First-principles data

La₂Al₄O₉ (lanthanum aluminum oxide) in Pbam by r2SCAN meta-GGA => cell volume V 363.3 Å³, number of formula units Z 2
MnCdS₂ (manganese cadmium sulfide) in P4̄m2 by rev-vdW-DF2 (remark: not the ground state) => cell volume V (4 atoms) 82.81 Å³
TiZrB₄ (titanium zirconium boride) in P6/mmm by r2SCAN meta-GGA => cell volume V 56.45 Å³, number of atoms in the cell 6
SrWN₃ (strontium tungsten nitride) in P2₁/c by r²SCAN+rVV10 => cell volume V (20 atoms) 337.4 Å³
SnSi₃O₈ in C2/m by MACE-MPA-0 (machine-learned potential) => cell volume V 218.6 Å³, number of formula units Z 2
BNH₂ in P4₃2₁2 by rVV10 => cell volume V (Z = 12) 440.3 Å³, volume per atom 9.174 Å³
Rb₂LiNbS₄ (rubidium lithium niobium sulfide) in P1̄ by r²SCAN+rVV10 => cell volume V 890.6 Å³, number of atoms in the cell 32
A15 V₃Ga by DFT-LDA => cell volume V (8 atoms) 102.8 Å³